{"formula": "Sr3Mg5Se8", "sg": "R-3m", "xc": "r2SCAN+rVV10", "shear modulus [GPa]": 35, "Young's modulus E [GPa]": 88}
{"formula": "cubic PtGaSn", "sg": "F4̄3m, cubic", "xc": "DFT (r2SCAN)", "shear modulus [GPa]": 28.2, "Young's modulus E [GPa]": 78.5, "Poisson's ratio": 0.39, "mass density [g/cm3]": 10.6, "B [GPa]": 118, "universal elastic anisotropy (A_U)": 0.00}
{"formula": "weberite-type Y₃TaO₇", "sg": "C222₁, orthorhombic", "xc": "DFT (r2SCAN)", "shear modulus [GPa]": 87, "Young's modulus E [GPa]": 218}
{"formula": "ZnNiP4O12", "sg": "C2/c", "xc": "r2SCAN+U", "shear modulus [GPa]": 41.7, "Young's modulus E [GPa]": 105, "Poisson's ratio": 0.26, "mass density [g/cm3]": 3.48, "B [GPa]": 69.5, "universal elastic anisotropy (A_U)": 0.49}
{"formula": "monoclinic Sr₂GaAl", "sg": "P2₁/m, monoclinic", "xc": "DFT (r2SCAN)", "shear modulus [GPa]": 17.5, "Young's modulus E [GPa]": 44.1, "Poisson's ratio": 0.26, "mass density [g/cm3]": 3.47, "B [GPa]": 30.1, "universal elastic anisotropy (A_U)": 1.4}
{"formula": "monoclinic CuMgP₄O₁₂", "sg": "C2/c, monoclinic", "xc": "DFT (r2SCAN)", "shear modulus [GPa]": 41.7, "Young's modulus E [GPa]": 104, "Poisson's ratio": 0.24, "mass density [g/cm3]": 3.20, "B [GPa]": 66.3, "universal elastic anisotropy (A_U)": 0.70}
{"formula": "rhombohedral SrZn₃Sb₃", "sg": "R3̄, rhombohedral", "xc": "r2SCAN+rVV10", "shear modulus [GPa]": 13.9, "Young's modulus E [GPa]": 37.0, "Poisson's ratio": 0.34, "mass density [g/cm3]": 5.60, "B [GPa]": 37.0, "universal elastic anisotropy (A_U)": 1.4}
{"formula": "cubic Rh₇Ge", "sg": "Fm3̄m, cubic", "xc": "DFT (r2SCAN)", "shear modulus [GPa]": 131, "Young's modulus E [GPa]": 338, "Poisson's ratio": 0.29, "mass density [g/cm3]": 12, "B [GPa]": 263, "universal elastic anisotropy (A_U)": 0.44}
{"formula": "La3AsPO", "sg": "P21/m", "xc": "r2SCAN+rVV10", "shear modulus [GPa]": 36.9, "Young's modulus E [GPa]": 92.3, "Poisson's ratio": 0.25, "mass density [g/cm3]": 5.49, "B [GPa]": 61.1, "universal elastic anisotropy (A_U)": 0.63}
{"formula": "ZrPdAuIn", "sg": "F-43m", "xc": "DFT (r2SCAN)", "shear modulus [GPa]": 27.9, "Young's modulus E [GPa]": 78.6, "Poisson's ratio": 0.41, "mass density [g/cm3]": 11.4, "B [GPa]": 146, "universal elastic anisotropy (A_U)": 9.2}
{"formula": "tetragonal VZn₂Ga", "sg": "P4/mmm, tetragonal", "xc": "DFT (r2SCAN)", "shear modulus [GPa]": 81.9, "Young's modulus E [GPa]": 197, "Poisson's ratio": 0.20, "mass density [g/cm3]": 7.52, "B [GPa]": 111, "universal elastic anisotropy (A_U)": 0.12}
{"formula": "AgAuS", "sg": "P21/m", "xc": "DFT (r2SCAN)", "shear modulus [GPa]": 11, "Young's modulus E [GPa]": 30}
{"formula": "orthorhombic BaCdS₂", "sg": "Pnma, orthorhombic", "xc": "DFT (r2SCAN)", "shear modulus [GPa]": 21, "Young's modulus E [GPa]": 52}
{"formula": "trigonal BaCoV₂O₈", "sg": "P3̄, trigonal", "xc": "r2SCAN+U", "shear modulus [GPa]": 37.9, "Young's modulus E [GPa]": 89.1, "Poisson's ratio": 0.18, "mass density [g/cm3]": 4.35, "B [GPa]": 45.4, "universal elastic anisotropy (A_U)": 0.43}
{"formula": "Ba5Bi2O2", "sg": "C2/m", "xc": "r2SCAN+rVV10", "shear modulus [GPa]": 14.6, "Young's modulus E [GPa]": 37.7, "Poisson's ratio": 0.29, "mass density [g/cm3]": 6.13, "B [GPa]": 29.5, "universal elastic anisotropy (A_U)": 2.8}
{"formula": "tetragonal TiNb₁₄Al", "sg": "P4/mmm, tetragonal", "xc": "DFT (r2SCAN)", "shear modulus [GPa]": 31.5, "Young's modulus E [GPa]": 89.0, "Poisson's ratio": 0.41, "mass density [g/cm3]": 8.00, "B [GPa]": 166, "universal elastic anisotropy (A_U)": 1.1}
{"formula": "tetragonal YHf₂Ru₃", "sg": "P4/mmm, tetragonal", "xc": "DFT (r2SCAN)", "shear modulus [GPa]": 86.2, "Young's modulus E [GPa]": 222, "Poisson's ratio": 0.29, "mass density [g/cm3]": 11.7, "B [GPa]": 174, "universal elastic anisotropy (A_U)": 0.40}
{"formula": "Sr2HfSnO6", "sg": "Fm-3m", "xc": "DFT (r2SCAN)", "shear modulus [GPa]": 102, "Young's modulus E [GPa]": 255, "Poisson's ratio": 0.25, "mass density [g/cm3]": 6.91, "B [GPa]": 172, "universal elastic anisotropy (A_U)": 0.13}
{"formula": "P4S6", "sg": "P21/m", "xc": "r2SCAN+D4", "shear modulus [GPa]": 7, "Young's modulus E [GPa]": 17}
{"formula": "cubic CaBe₁₃", "sg": "Fm3̄c, cubic", "xc": "DFT (r2SCAN)", "shear modulus [GPa]": 127, "Young's modulus E [GPa]": 267, "Poisson's ratio": 0.05, "mass density [g/cm3]": 1.94, "B [GPa]": 100, "universal elastic anisotropy (A_U)": 0.06, "experiment": "density 1.904 g/cm³ (X-ray density)"}
{"formula": "TiAgB", "sg": "R3m", "xc": "DFT (r2SCAN)", "shear modulus [GPa]": 72.1, "Young's modulus E [GPa]": 184, "Poisson's ratio": 0.28, "mass density [g/cm3]": 7.02, "B [GPa]": 137, "universal elastic anisotropy (A_U)": 1.4}
{"formula": "rhombohedral Fe₂Bi₃", "sg": "R3̄c, rhombohedral", "xc": "DFT (r2SCAN)", "shear modulus [GPa]": 31.1, "Young's modulus E [GPa]": 78.7, "Poisson's ratio": 0.27, "mass density [g/cm3]": 10.3, "B [GPa]": 56.2, "universal elastic anisotropy (A_U)": 0.43}
{"formula": "gamma-selenium dioxide", "xc": "r2SCAN+rVV10", "shear modulus [GPa]": 17.2, "Young's modulus E [GPa]": 43.6, "Poisson's ratio": 0.27, "mass density [g/cm3]": 4.42, "B [GPa]": 27.0, "universal elastic anisotropy (A_U)": 2.9, "experiment": "SeO2 (selenolite, tetragonal, P42/mbc): density 4.161 g/cm³ (299 K, X-ray diffraction)"}
{"formula": "orthorhombic PrCoGa", "sg": "Pnma, orthorhombic", "xc": "DFT (r2SCAN)", "shear modulus [GPa]": 44.0, "Young's modulus E [GPa]": 109, "Poisson's ratio": 0.24, "mass density [g/cm3]": 7.52, "B [GPa]": 69.3, "universal elastic anisotropy (A_U)": 0.15}